formula; symmetry; case; method; remark; result
LiNbO3; Pbcm; -; r2SCAN meta-GGA; -; "m_e* (DOS) 3.5 m_0; effective density of states for electrons at T = 300 K 1.6e+20 cm^-3; energy separation to the next conduction band 0.00 eV; m_h 4.3 m_0; hole density-of-states effective mass 7.9 m_0; valence band effective density of states N_v at 300 K 5.5e+20 cm^-3"
HfSe2 (hafnium(IV) selenide); Pnma, #62; -; optB88-vdW; -; average volume per atom 21.2 A^3/atom
RbAsTe2; R3m, #160; -; LAK; doubtful: it includes the strain energy of another functional's geometry; E_f -0.34 eV per atom
bixbyite scandium(III) oxide; -; interstitial sulfur (S_i) diffusion, 2+ charge state; HSE06 hybrid DFT; -; migration barrier for 3D percolation 1.32 eV
P-31m SrSb2O6(10-12)/Pbcn Rh2O3(100); -; -; r2SCAN+rVV10 with HSE06 band edges; -; "valence band offset of SrSb2O6 with respect to Rh2O3 -2.26 eV; conduction band offset of SrSb2O6 with respect to Rh2O3 0.03 eV"
SrCa2LaIr; P4/mmm; (001) surface, ending in SrLa over Ca2Ir and, on the other side, ending in Ca2Ir over SrLa; r2SCAN meta-GGA; -; "average surface energy 0.58 J/m^2; mean tensile surface stress averaged over in-plane directions 0.8 N/m"
Zr2N2Se; P63/mmc; -; r2SCAN meta-GGA; -; "root mean square atomic displacement (Zr, ∥ c, 298 K) 0.059 Å; square root of the mean-square displacement (MSD) of Zr along an axis normal to c at 298 K 0.059 Å; root mean square atomic displacement (N, ∥ c, 298 K) 0.067 Å; square root of the mean-square displacement (MSD) of N along an axis normal to c at 298 K 0.070 Å; root mean square atomic displacement (Se, ∥ c, 298 K) 0.067 Å; square root of the mean-square displacement (MSD) of Se along an axis normal to c at 298 K 0.069 Å"
RbCaAs; P4/nmm, #129; temperature: 600 K; r2SCAN+rVV10; -; "lattice thermal conductivity along the a axis within a single 100 nm grain 0.95 W/m-K; lattice thermal conductivity along the b axis within a single 100 nm grain 0.95 W/m-K; grain-interior phonon thermal conductivity parallel to c at 100 nm grain size 0.42 W/m-K"
NaNpO2(CO3); Pmn2_1, #31; -; r2SCAN and HSE06; -; static k value 6.7
Nb2RuAl3; P6_3/mmc, #194; -; r2SCAN meta-GGA; -; "R(450 nm) 53 %; R(550 nm) 52 %; R(633 nm) 55 %; R(650 nm) 55 %"
RbO2H2F; P-42_1m, #113; -; r2SCAN meta-GGA; -; "basal-plane hole effective mass 11 m_0; m_h* along c 29 m_0"
barium monoferrite (BaFe2S4); I4/m; -; r2SCAN meta-GGA; -; "hull distance 9 meV atom⁻¹; cohesive energy of the solid 4.48 eV per atom; crystallographic density D_x 3.90 g/cm^3"
MgPd7Cu4; P-1, #2; -; r2SCAN meta-GGA; -; ρλ along the worst axis 21.4 ×10⁻¹⁶ Ω m²
cubic double perovskite barium yttrium tantalate; -; missing yttrium atom; HSE06 hybrid DFT; The perfect crystal gains by a distortion that a defect or a carrier set off in another calculation, so it is probably unstable at 0 K, and these numbers are for the undistorted form; "ε(2+/3+) − E_v 1.24 eV; E_c − ε(2+/3+) 3.72 eV"
CuAu-ordered copper aluminum sulfide; -; copper-on-aluminum antisite defect; r2SCAN with HSE06 band edges; -; "no. of unpaired electrons for defect charge -1 1; no. of unpaired electrons for defect charge -2 0.00"
Sr4LaTi5O15; C2/m; -; r2SCAN+U; -; K_0 190 GPa
wollastonite (monocalcium silicate); P-1, #2; lithium substituting for calcium, crystallographic site 2i, (x, y, z) = (0.03, 0.25, 0.01); r2SCAN with HSE06 band edges; further charges may be stable; "no. of unpaired electrons for defect charge 0 1; no. of unpaired electrons for defect charge -1 0.00"
Ag2CoScF7; Imma, #74; -; r2SCAN+U; -; "pressure shift rate of the highest-frequency vibrational mode 7.3 cm-1/GPa; Grüneisen constant of the highest-frequency vibration 0.98; minimum phonon Gruneisen parameter with a low-frequency cutoff of 50 cm-1 -2.0; B 74 GPa"
La5Mg4Ag; P4/mmm; -; r2SCAN meta-GGA; -; "ρλ along the worst axis 24.5 ×10⁻¹⁶ Ω m²; degree of transport spin polarisation -4 %"
Ba2Pd2Cu; C2/c; -; r2SCAN meta-GGA; -; ρλ along the worst axis 50.5 ×10⁻¹⁶ Ω m²
Nb5Se4; I4/m, #87; -; r2SCAN meta-GGA; -; magnetic moment per atom 0.00 μB/atom
KMgBi; P4/nmm, #129; electrons; r2SCAN+SOC; The undoped crystal's own electrons and holes change the coefficient by 10 μV/K or more up to 10¹⁸ per cm³ at 900 K, and the second set's often at heavier doping and lower temperature too. Those values hang on the gap, and on giving electrons and holes the same relaxation time. r2SCAN usually makes a gap too narrow. HSE06 gives these bands a gap of 0.46 eV; "Seebeck coefficient at 600 K and a carrier concentration of 1e+18 cm⁻³ -270 uV/K; Seebeck coefficient at 600 K and a carrier concentration of 1e+19 cm⁻³ -114 uV/K"
β-zirconium nitride iodide; -; electrons; HSE06+SOC; -; "Seebeck coefficient at 900 K and a carrier concentration of 1e+18 cm⁻³ -622 uV/K; Seebeck coefficient at 900 K and a carrier concentration of 1e+19 cm⁻³ -472 uV/K; Seebeck coefficient at 900 K and a carrier concentration of 1e+20 cm⁻³ -274 uV/K; Seebeck coefficient at 900 K and a carrier concentration of 1e+21 cm⁻³ -85 uV/K"
Nb5Ir4Zn; P4/mmm, #123; vanadium substituting for niobium (site 2 of 3), site fraction 1/20; r2SCAN meta-GGA; -; "unit-cell parameter a 2.854 Å; unit-cell parameter c 19.35 Å; mean distance between the dopant and its 12 nearest neighbours 2.780 Å; volume change per atom -0.632 %"